{"compound": "La2TiPt4Ga3", "space_group": "P-4m2", "method": "r²SCAN", "average volume per atom [Å^3/atom]": 19.7}